Q: What does r²SCAN+U give for LiPuO2 in P21/c?
A: The mean Bader charge (Li) is 0.88 e, the mean Bader charge (Pu) is 2.04 e and the mean Bader charge (O) is -1.46 e.

Q: What does r²SCAN+U+rVV10 give for CsRbMn2Cl6 in P63/mmc?
A: The mean Bader charge (Cs) is 0.88 e, the mean Bader charge (Rb) is 0.89 e, the mean Bader charge (Mn) is 1.45 e and the mean Bader charge (Cl) is -0.78 e.

Q: What does r²SCAN give for Zr6CuAl in I4/mmm?
A: The mean Bader charge (Zr) is 0.38 e, the mean Bader charge (Cu) is -1.13 e and the mean Bader charge (Al) is -1.12 e.

Q: What does r²SCAN give for Mg5Pd6Zn in Immm?
A: The mean Bader charge (Mg) is 1.59 e, the mean Bader charge (Pd) is -1.38 e and the mean Bader charge (Zn) is 0.32 e.

Q: What does r²SCAN give for PdTl2 in I4/mcm?
A: The mean Bader charge (Pd) is -0.35 e and the mean Bader charge (Tl) is 0.17 e.

Q: What does r²SCAN give for La3Ir4Zn4 in Immm?
A: The mean Bader charge (La) is 1.53 e, the mean Bader charge (Ir) is -1.35 e and the mean Bader charge (Zn) is 0.20 e.

Task: estimate the r²SCAN+rVV10 result for WO2Cl2 in Pmc21.
Answer: mean Bader charge (W) 2.94 e, mean Bader charge (O) -1.02 e and mean Bader charge (Cl) -0.45 e

Q: What does r²SCAN give for La2Mg3Cu2Al in Cm?
A: The mean Bader charge (La) is 1.08 e, the mean Bader charge (Mg) is 1.02 e, the mean Bader charge (Cu) is -2.38 e and the mean Bader charge (Al) is -0.45 e.

Task: estimate the r²SCAN+rVV10 result for ordered In0.5Al0.5Se in I4/mcm.
Answer: mean Bader charge (In) 0.57 e, mean Bader charge (Al) 2.23 e and mean Bader charge (Se) -1.40 e

Task: estimate the r²SCAN+rVV10 result for LaPTe in Pnma.
Answer: mean Bader charge (La) 1.66 e, mean Bader charge (P) -0.63 e and mean Bader charge (Te) -1.03 e

Task: estimate the r²SCAN result for Ni2ZnAl2 in P-3m1.
Answer: mean Bader charge (Ni) -1.77 e, mean Bader charge (Zn) 0.14 e and mean Bader charge (Al) 1.70 e

Task: estimate the r²SCAN result for Co3Ni2 in P4/mmm.
Answer: mean Bader charge (Co) 0.10 e and mean Bader charge (Ni) -0.15 e

Task: estimate the r²SCAN+rVV10 result for chalcopyrite LiGaTe2 in I-42d.
Answer: mean Bader charge (Li) 0.87 e, mean Bader charge (Ga) 0.74 e and mean Bader charge (Te) -0.80 e

Q: What does r²SCAN+rVV10 give for Ag2SnSbS4 in Pmn21?
A: The mean Bader charge (Ag) is 0.49 e, the mean Bader charge (Sn) is 1.23 e, the mean Bader charge (Sb) is 1.23 e and the mean Bader charge (S) is -0.86 e.

Task: estimate the r²SCAN result for Ti6FeZn5 in Immm.
Answer: mean Bader charge (Ti) 1.15 e, mean Bader charge (Fe) -1.49 e and mean Bader charge (Zn) -1.08 e

Q: What does r²SCAN give for Y3MgSc3S8 in R-3m?
A: The mean Bader charge (Y) is 1.84 e, the mean Bader charge (Mg) is 1.71 e, the mean Bader charge (Sc) is 1.72 e and the mean Bader charge (S) is -1.55 e.

Task: estimate the r²SCAN result for LaPt2Ga in P63/mmc.
Answer: mean Bader charge (La) 1.65 e, mean Bader charge (Pt) -1.10 e and mean Bader charge (Ga) 0.54 e

Q: What does r²SCAN+rVV10 give for Fr2PtSb in Amm2?
A: The mean Bader charge (Fr) is 0.70 e, the mean Bader charge (Pt) is -0.92 e and the mean Bader charge (Sb) is -0.47 e.

Task: estimate the r²SCAN+rVV10 result for Pd3AuTe6 in R3.
Answer: mean Bader charge (Pd) -0.15 e, mean Bader charge (Au) -0.24 e and mean Bader charge (Te) 0.11 e

Task: estimate the r²SCAN result for Cu3Ni3Se8 in R-3m.
Answer: mean Bader charge (Cu) 0.49 e, mean Bader charge (Ni) 0.56 e and mean Bader charge (Se) -0.39 e

Task: estimate the r²SCAN result for TaWMo in P3m1.
Answer: mean Bader charge (Ta) 0.56 e, mean Bader charge (W) -0.44 e and mean Bader charge (Mo) -0.12 e

Q: What does r²SCAN+rVV10 give for Tl4YAc3Te8 in R-3m?
A: The mean Bader charge (Tl) is 0.49 e, the mean Bader charge (Y) is 1.88 e, the mean Bader charge (Ac) is 1.89 e and the mean Bader charge (Te) is -1.19 e.

Q: What does r²SCAN+rVV10 give for Tl2AuInBr6 in P1?
A: The mean Bader charge (Tl) is 0.72 e, the mean Bader charge (Au) is 0.18 e, the mean Bader charge (In) is 1.50 e and the mean Bader charge (Br) is -0.52 e.

Task: estimate the r²SCAN result for BaSr2WN4 in Pmn21.
Answer: mean Bader charge (Ba) 1.41 e, mean Bader charge (Sr) 1.49 e, mean Bader charge (W) 2.36 e and mean Bader charge (N) -1.69 e